Calculated properties

Task: estimate the r2SCAN meta-GGA result for Pb3ZnSTe2Se (Pm).
Answer: unit cell volume (8 atoms) 251.1 Å³

Q: What does r2SCAN meta-GGA give for PtGaSi2 (#139)?
A: The unit cell volume (Z = 2) is 138.6 Å³.

Task: estimate the DFT (PBEsol) result for TiNbAlC (#187).
Answer: unit cell volume 111.3 Å³, number of atoms in the cell 8 and volume per atom 13.91 Å³

Q: What does DFT (PBEsol) give for CaMg2Sb2 (#164)?
A: The unit cell volume (Z = 1) is 139.3 Å³.

Q: What does PET-OMAD-S (machine-learned potential) give for TiPdSi2 (#26)?
A: The unit cell volume is 115.7 Å³ and the number of atoms in the cell is 8.

Task: estimate the r2SCAN meta-GGA result for LaZnGa3 (#107).
Answer: unit cell volume 198.5 Å³ and number of formula units Z 2

Q: What does MACE-MPA-0 (machine-learned potential) give for Pt3Cu2Ge (#65)?
A: The unit cell volume (Z = 2) is 170.6 Å³.

Q: What does PBE+D3(BJ) give for ordered In0.25Ga0.75Se (#156)?
A: The unit cell volume (8 atoms) is 204.8 Å³.

Q: What does DFT (PBEsol) give for PdCuIn4 (#123)?
A: The unit cell volume is 125.5 Å³ and the number of atoms in the cell is 6.

Q: What does r2SCAN meta-GGA give for CaEu4O5 (#87)?
A: The unit cell volume (Z = 2) is 313.4 Å³.

Q: What does CHGNet 0.3.0 (machine-learned potential) give for vacancy-ordered double perovskite cesium tellurium chloride?
A: The unit cell volume (Z = 4) is 1277 Å³.

Q: What does r2SCAN meta-GGA give for TmPtGa5 (#123)?
A: The unit cell volume is 126.1 Å³ and the number of formula units Z is 1.